Calculated properties

Within vdW-DF3-opt2, cubic ScHfAu2 (Fm-3m) is found to have a cell volume (Z = 4) of 306.1 Å³.

Within DFT-PBEsol, orthorhombic ordered Sc0.5In0.5N (Pmn2_1) is found to have a unit cell volume of 118.0 Å³ and a number of atoms in the cell of 8.

Within DFT (r2SCAN), hexagonal Dy5Tl3 (P6_3/mcm) is found to have a volume of the conventional unit cell (16 atoms) of 461.4 Å³.

Within DFT (r2SCAN), D022 VPt3 (I4/mmm) is found to have a unit cell volume of 117.8 Å³ and a number of atoms in the cell of 8.

Y2InZrN2 (P63/mmc) was studied in DFT-PBEsol, where its cell volume V (Z = 2) equals 206.6 Å³.

Mg2(SO4)S (P-1) was studied in r2SCAN+rVV10, where its cell volume V equals 1094 Å³ and its number of formula units Z equals 10.

monoclinic La4ZrN4 (C2/m) was studied in DFT (r2SCAN), where its cell volume V (Z = 2) equals 337.9 Å³.

Mg6ZrO8 (Fm-3m) was studied in DFT (r2SCAN), where its cell volume (Z = 4) equals 631.2 Å³.

Within SevenNet-0 (machine-learned potential), monoclinic Sr2SO5 (C2) is found to have a unit cell volume (16 atoms) of 246.3 Å³.

Within DFT-PBEsol, monoclinic Hf3PtSi4 (Pm) is found to have a conventional cell volume (8 atoms) of 131.3 Å³.

Within DFT-PBEsol, orthorhombic Zn3HgS3Te (Pmm2) is found to have a volume of the unit cell of 180.7 Å³ and a number of formula units Z of 1.

monoclinic In4GaAs2Sb3 (Cm) was studied in DFT (r2SCAN), where its unit cell volume equals 626.8 Å³, its number of formula units Z equals 2 and its volume per atom equals 31.34 Å³.

trigonal Ga2S3 (P-3c1) was studied in r2SCAN+rVV10, where its unit-cell volume (30 atoms) equals 809.4 Å³.

tetragonal BaAg2F12 (P-4m2) was studied in rev-vdW-DF2, where its cell volume V equals 248.3 Å³ and its number of atoms in the cell equals 15.

CsRbLiGaAs2 (Cmce) was studied in HSE06+D3, where its conventional cell volume (Z = 8) equals 1233 Å³.

CdI2-type SiS2 was studied in rev-vdW-DF2, where its unit cell volume equals 54.69 Å³, its number of atoms in the cell equals 3 and its volume per atom equals 18.23 Å³.

tetragonal PbO (I4/m) was studied in vdW-DF2, where its conventional cell volume equals 406.8 Å³ and its number of formula units Z equals 8.

rhombohedral RhCo (R-3m) was studied in SevenNet-l3i5 (machine-learned potential), where its cell volume V (hexagonal axes) equals 75.08 Å³ and its number of atoms in the cell equals 6.

hexagonal Y3IrCu2Al3 (P-62m) was studied in DFT-PBEsol, where its unit cell volume (Z = 1) equals 168.9 Å³ and its volume per atom equals 18.77 Å³.

Within DFT-PBEsol, orthorhombic V5Re4S (Cmcm) is found to have a unit cell volume (40 atoms) of 535.6 Å³.

Within PBE+U, trirutile MnSb2O6 is found to have a volume of the conventional unit cell (Z = 2) of 220.3 Å³ and a volume per atom of 12.24 Å³.

Within r2SCAN+D3(BJ), monoclinic Bi2S2ICl (Pm) is found to have a unit cell volume (6 atoms) of 186.9 Å³.

orthorhombic BiO(IO3) (Pca2_1) was studied in AM05, where its unit cell volume equals 357.4 Å³ and its number of formula units Z equals 4.

Within DFT (r2SCAN), orthorhombic Hf3AlC (Cmcm) is found to have a unit cell volume of 344.4 Å³ and a number of formula units Z of 4.

InGa3Sb4Se4 (Cm) was studied in PET-OMAD-S+D3(BJ) (machine-learned potential), where its unit-cell volume (24 atoms) equals 658.2 Å³ and its volume per atom equals 27.42 Å³.

Within PET-OMat-S (machine-learned potential), Li4Cr3NiO8 (R-3m) (remark: not the ground state) is found to have a conventional cell volume (hexagonal axes, 48 atoms) of 434.5 Å³.

Within DFT (r2SCAN), monoclinic Na2Cu2MgSe4 (C2/m) is found to have a unit cell volume (18 atoms) of 371.7 Å³.

Within optB88-vdW, ZrInZn2 (P4/mmm) is found to have a conventional cell volume of 73.90 Å³ and a number of formula units Z of 1.

Within hybrid DFT (HSE06), monoclinic BiScO4 (C2/c) is found to have a unit cell volume of 286.8 Å³ and a number of atoms in the cell of 24.

Within r2SCAN+rVV10, tetragonal Na9ZnFe10Se12S8 (I-4) is found to have a cell volume (80 atoms) of 1861 Å³.

Within DFT-PBE, hexagonal Zr5Ge3C (P6_3/mcm) is found to have a cell volume V (18 atoms) of 321.8 Å³.

monoclinic Ag2Ga2SeTe3 (C2) was studied in DFT (r2SCAN), where its volume of the conventional unit cell (16 atoms) equals 466.8 Å³.